DFT results

Within r2SCAN, tetragonal intermetallic TaTiCo6 in P4/mmm, no. 123 is found to have a unit cell volume of 91.09 Å³ and a number of atoms in the cell of 8.